First-principles data

Pt9Ga2Sb in P4/mmm, recoil-free γ-ray resonance absorption by antimony-121
functional: r²SCAN
Sb isomer shift relative to InSb: 0.36 mm/s
e²qQ for Sb: -1.80 mm/s
electric field gradient (EFG) Vzz at antimony nuclei: 4.11 ×10²¹ V/m²
EFG asymmetry parameter η at the Sb site: 0.00

OsSbS in P21/c, recoil-free γ-ray resonance absorption by antimony-121
functional: r²SCAN
Sb isomer shift relative to InSb: 0.21 mm/s
e²qQ for Sb: -17.47 mm/s
electric field gradient (EFG) Vzz at antimony nuclei: 39.9 ×10²¹ V/m²
EFG asymmetry parameter η at the Sb site: 0.13

TiCuSb in I4/mmm, recoil-free γ-ray resonance absorption by antimony-121
functional: r²SCAN
Sb isomer shift relative to InSb: 1.96 mm/s
e²qQ for Sb: -2.64 mm/s
electric field gradient (EFG) Vzz at antimony nuclei: 6.03 ×10²¹ V/m²
EFG asymmetry parameter η at the Sb site: 0.00

MnSbSe4 in P2/m, recoil-free γ-ray resonance absorption by antimony-121
functional: r2SCAN+rVV10
Sb isomer shift relative to InSb: -2.67 mm/s
e²qQ for Sb: -1.04 mm/s
electric field gradient (EFG) Vzz at antimony nuclei: 2.38 ×10²¹ V/m²
EFG asymmetry parameter η at the Sb site: 0.39

KGe3SbO9 in P-6c2, 121Sb Mössbauer spectrum
functional: r²SCAN
Sb isomer shift relative to InSb: 9.26 mm/s
e²qQ for Sb: 1.22 mm/s
electric field gradient (EFG) Vzz at antimony nuclei: -2.77 ×10²¹ V/m²
EFG asymmetry parameter η at the Sb site: 0.00

CrSbSe3 in P21/m, 121Sb Mössbauer spectrum
functional: r2SCAN+rVV10
Sb isomer shift relative to InSb: -5.76 mm/s
e²qQ for Sb: 5.28 mm/s
electric field gradient (EFG) Vzz at antimony nuclei: -12.1 ×10²¹ V/m²
EFG asymmetry parameter η at the Sb site: 0.27

Pb4GdSb3O13 in R3m, 121Sb Mössbauer spectrum
functional: r²SCAN
Sb isomer shift relative to InSb: 8.24 mm/s
e²qQ for Sb: 5.42 mm/s
electric field gradient (EFG) Vzz at antimony nuclei: -12.4 ×10²¹ V/m²
EFG asymmetry parameter η at the Sb site: 0.04

Nb14SnSb in Cmmm, recoil-free γ-ray resonance absorption by antimony-121
functional: r²SCAN
Sb isomer shift relative to InSb: 2.60 mm/s
e²qQ for Sb: 1.14 mm/s
electric field gradient (EFG) Vzz at antimony nuclei: 2.61 ×10²¹ V/m²
EFG asymmetry parameter η at the Sb site: 0.99